Within r2SCAN+U, Ca2O4V (Pbam, orthorhombic) is found to have a cell volume (14 atoms) of 166.5 Å³.